Simulation summary

blue gold (AuIn2) | revPBE+D3 | orientation-averaged shear modulus G: 20.2 GPa | tensile modulus (isotropic): 54.9 GPa | polycrystalline Poisson's ratio ν: 0.359 | C11: 88.6 GPa | C12: 53.3 GPa | C13: 53.3 GPa
orthorhombic CaMg2MoN4 in Pmn21 | r2SCAN meta-GGA | average net Bader charge per Ca atom: 1.50 e | average net Bader charge per Mg atom: 1.70 e | average net Bader charge per Mo atom: 2.23 e | average net Bader charge per N atom: -1.78 e
monoclinic C14H16N6O2 in Cc | r2SCAN+rVV10 shifted to the HSE06 gap | refractive index at 19° from [001] at a wavelength of 589 nm: 1.76 | real part of the refractive index for E ∥ b at 589 nm: 1.77 | refractive index n at 36° from [100] (λ = 589 nm): 1.99
cubic LaRuF6 in Fm-3m | r2SCAN and HSE06 (remark: has imaginary modes) | ion-clamped dielectric constant: 2.17 | ionic dielectric constant: 2.94 | real part of the refractive index: 1.47 | optical birefringence: 0.000 | R (below Eg): 0.037 | optical polarizability: 10.8 Å³ per formula unit